Simulation summary

Calculations on Na3PO2S2 (#61) with r2SCAN yield an average Bader charge of Na of 0.88 e, an average Bader charge of P of 2.88 e, an average Bader charge of O of -1.59 e and an average Bader charge of S of -1.17 e.
With r2SCAN+rVV10, we obtain for Ba3SiBr2 (#71) an average Bader charge of Ba of 1.30 e, an average Bader charge of Si of -2.13 e and an average Bader charge of Br of -0.88 e.
With r2SCAN, we obtain for ordered Ba0.5Sr1.5Mg (#99) an average Bader charge of Ba of 0.73 e, an average Bader charge of Sr of 0.85 e and an average Bader charge of Mg of -1.64 e.
With r2SCAN+rVV10, we obtain for C16H13N3O5S (#2) an average Bader charge of C of 0.14 e, an average Bader charge of H of 0.15 e, an average Bader charge of O of -1.05 e, an average Bader charge of N of -0.76 e and an average Bader charge of S of 3.45 e.
With r2SCAN, we obtain for BaSr2Mg (#99) an average Bader charge of Ba of 0.75 e, an average Bader charge of Sr of 0.37 e and an average Bader charge of Mg of -1.49 e.
Calculations on Y3Fe4Ge4 (#12) with r2SCAN yield an average Bader charge of Y of 1.63 e, an average Bader charge of Fe of -0.02 e and an average Bader charge of Ge of -1.20 e.
Calculations on Mg2InAl (I4/mmm) with r2SCAN yield an average Bader charge of Mg of 1.46 e, an average Bader charge of In of -1.68 e and an average Bader charge of Al of -1.25 e.
With r2SCAN+rVV10, we obtain for Ba3CuPaS6 (#9) an average Bader charge of Ba of 1.49 e, an average Bader charge of Cu of 0.46 e, an average Bader charge of Pa of 2.29 e and an average Bader charge of S of -1.20 e.